Computed values

Sc₆Sb₃As₂Te in C2/m, #12
functional: r2SCAN
maximum ρλ over the transport axes: 43.7 ×10⁻¹⁶ Ω m²